1. Ni₃AuSn₂Bi [P1, no. 1]: DFT-r2SCAN unit-cell volume 125.7 Å³, number of formula units Z 1
2. L12 PdCu₃ [Pm-3m, no. 221]: DFT-PBEsol unit-cell volume (Z = 1) 48.93 Å³
3. rock-salt boron phosphide: DFT (LDA) unit-cell volume 77.50 Å³, number of atoms in the cell 8, volume per atom 9.688 Å³
4. ditungsten trinitride [P6₃/mmc, no. 194]: rev-vdW-DF2 unit-cell volume 112.6 Å³, number of atoms in the cell 10
5. Zr₂Nb₂C₃ [C2/m, no. 12]: DFT-r2SCAN unit-cell volume (Z = 2) 193.2 Å³, volume per atom 13.80 Å³
6. Co₄B₃ [C2/c, no. 15]: DFT (LDA) unit-cell volume (Z = 4) 219.7 Å³, volume per atom 7.845 Å³
7. GeSb₂S₄ [I-4m2, no. 119]: LAK unit-cell volume 339.7 Å³, number of atoms in the cell 14
8. Ba₂MoN₂ [P2₁2₁2, no. 18]: DFT-r2SCAN unit-cell volume 1137 Å³, number of formula units Z 8
9. PtCuSn₆ [R-3, no. 148]: DFT-r2SCAN unit-cell volume (hexagonal axes, 24 atoms) 575.5 Å³
10. LiNi2MnO6 [C2]: r²SCAN+U unit-cell volume 204.0 Å³, number of atoms in the cell 20, volume per atom 10.20 Å³
11. AgCuZnSnTe4 [Ama2]: PET-OMAD-S (machine-learned potential) unit-cell volume (32 atoms) 949.7 Å³
12. Hf₂NbTe₂ [I4/mmm, no. 139]: optB86b-vdW unit-cell volume (Z = 2) 237.5 Å³
13. Cs2HgCdCl6 [Fm-3m]: r²SCAN+rVV10 unit-cell volume 1158 Å³, number of atoms in the cell 40
14. MgZn₃O₄ [P-4m2, no. 115]: PET-OMAD-S (machine-learned potential) unit-cell volume 94.63 Å³, number of atoms in the cell 8, volume per atom 11.83 Å³
15. Si3Ge2Sn [P3m1]: DFT-r2SCAN unit-cell volume 278.8 Å³, number of formula units Z 2, volume per atom 23.23 Å³
16. BaCaTi2O6 [P4/mmm]: r²SCAN+D3(BJ)-ATM unit-cell volume 120.0 Å³, number of atoms in the cell 10
17. GeSiO₄ [C222₁, no. 20]: DFT-PBE unit-cell volume 365.3 Å³, number of formula units Z 4
18. LaSbS2Br2 [P21/c]: HSEsol unit-cell volume 1337 Å³, number of atoms in the cell 48
19. Sc₅As₂Se₂ [Cmce, no. 64]: DFT-r2SCAN unit-cell volume (Z = 4) 708.1 Å³
20. CdHgS₂ [R3m, no. 160]: DFT-r2SCAN unit-cell volume (hexagonal axes, 12 atoms) 308.5 Å³
21. Ga₃PSe₃ [R3m, no. 160]: r²SCAN+rVV10 unit-cell volume (hexagonal axes) 481.9 Å³, number of formula units Z 3
22. Ba₃Zr₂O₇ [I4/mmm, no. 139]: optB88-vdW unit-cell volume (Z = 2) 396.2 Å³
23. TaTi₂N₃ [Amm2, no. 38]: DFT-r2SCAN unit-cell volume (Z = 2) 121.3 Å³
24. Rb₂HfBr₆ [I4/m, no. 87]: r²SCAN+rVV10 unit-cell volume 590.8 Å³, number of atoms in the cell 18